First-principles data

| Compound | Symmetry | Case | Functional | Result |
|---|---|---|---|---|
| CdBeTe2 | Pmn21 | - | r²SCAN with spin–orbit coupling | undoped carriers of each sign (900 K) 8.5e+14 per cm³ |
| MnPdO4 | P21212 | - | r²SCAN+U | net magnetic moment 0.00 μB/atom |
| KO3Br | P21/m | on the lattice of KO3Cl | HSE06@PBE | theoretical band gap 5.75 eV |
| Cs$_{3}$Ga$_{2}$F$_{9}$ | P6$_{3}$/mmc | - | r²SCAN | bulk modulus 25 GPa |